Computed values

CrNaCs2F6 [Fm-3m] was studied in BLYP, where its conventional cell volume (40 atoms) equals 696.8 Å³.
Sr10N4SeS3 [P1] was studied in PET-OMAD-S (machine-learned potential), where its conventional cell volume equals 445.6 Å³ and its number of formula units Z equals 1.
SnMgSb2 [I4_1/amd] was studied in r²SCAN+rVV10, where its conventional cell volume (16 atoms) equals 433.9 Å³.
Within Stillinger-Weber (force field), Zn2Hg3S5 [I-4m2] is found to have a conventional cell volume of 456.9 Å³ and a number of formula units Z of 2.
Within PET-OMat-S+D3(BJ) (machine-learned potential), SiF4 [I-43m] is found to have a conventional cell volume of 158.6 Å³ and a number of formula units Z of 2.
SnZrGe [C2/m] was studied in r²SCAN, where its conventional cell volume (72 atoms) equals 1524 Å³.
Within r²SCAN, OsWB4 [P-6m2] is found to have a conventional cell volume (Z = 1) of 55.38 Å³ and a volume per atom of 9.230 Å³.
Within optB86b-vdW, PbMgCs2S4 [I-42m] is found to have a conventional cell volume of 477.0 Å³ and a number of atoms in the cell of 16.
PdWHf2 [Cmmm] was studied in GGA-PBEsol, where its conventional cell volume (8 atoms) equals 142.0 Å³.
Within DFT-LDA, Pt2B [P6_3/mmc] is found to have a conventional cell volume of 74.19 Å³ and a number of atoms in the cell of 6.
Within r²SCAN, Al3Cu4Ti [I4/mmm] is found to have a conventional cell volume of 211.8 Å³ and a number of formula units Z of 2.
Within HSE, Cr9W4 [R-3m] is found to have a conventional cell volume (hexagonal axes, Z = 3) of 494.7 Å³.